formula  space group  case  theory  remark  result  measured
Rb2Sn2Te3  C2/c  -  r²SCAN+rVV10  -  Rb 4p PDOS per atom integrated over occupied states 6.0; centre of gravity of the occupied Rb 4p states with respect to the top of the valence band -11.84 eV; Sn 5s PDOS per atom integrated over occupied states 1.8; centre of gravity of the occupied Sn 5s states with respect to the top of the valence band -6.23 eV; Sn 5p PDOS per atom integrated over occupied states 2.1; Te 5s PDOS per atom integrated over occupied states 1.8  -
bixbyite indium sesquioxide  -  -  r²SCANh  -  G (polycrystalline average) 67.2 GPa; tensile modulus (isotropic) 179 GPa; ν (polycrystalline) 0.331; second-order elastic constant C11 264 GPa; second-order elastic constant C12 133 GPa; second-order elastic constant C13 133 GPa  In2O3 (phase not stated): Young's modulus = 160.03 GPa (film, 298 K, crystallised by plasma bombardment at -800 V bias, on glass, 30 nm indentation depth, nanoindentation)
Sc-V-Mn compound ScVMn4  R3m  -  DFT-r2SCAN  -  V_zz(Sc) -1.65 ×10²¹ V/m²; (V_xx − V_yy)/V_zz at the Sc site 0.00; Sc quadrupolar coupling constant C_Q (absolute value) 8.77 MHz; highest ν_NQR(Sc) 1.88 MHz; V_zz(V) -0.46 ×10²¹ V/m²; (V_xx − V_yy)/V_zz at the V site 0.00  -
magnesium aluminum telluride (MgAl2Te4)  I-4  -  DFT-r2SCAN  -  ordinary refractive index 2.507; refractive index for light polarized along the c axis 2.547  -
Ba-Cu-Ag compound Ba3Cu2Ag4  C2/m  (010) surface plane, terminated by Ba3Cu2Ag4 over Ba3Cu2Ag4  DFT-r2SCAN  -  Ba surface-atom displacement along the outward normal, referenced to the slab center -0.14 Å; Cu surface-atom displacement along the outward normal, referenced to the slab center -0.18 Å  -
Na-Ca-Zn-Bi compound Na2CaZnBi2  Pmc21  -  r²SCAN+rVV10  -  formation energy from the elements -0.6 eV atom⁻¹  -
Fm-3m SrF2(110) on Cmc21 SrBi2Ta2O9(110)  -  -  r²SCAN+rVV10  -  work of separation (WoS) 1.22 J/m2; shortest interatomic distance across the interface 2.03 Å; potential step due to the interface dipole -1.68 eV  -
palladium silicide (PdSi2)  I4/mcm  -  SevenNet-0 (machine-learned potential)  without LO-TO splitting  highest-frequency Γ mode without LO–TO splitting 404 cm⁻¹  -